Calculated properties

Q: What does optB88-vdW give for Ni3Se5O [R3] (remark: doubtful: it includes the strain energy of another functional's geometry)?
A: The formation energy referenced to the P3̄m1 phases of NiO₂ and NiSe₂ is 68.10 meV/atom.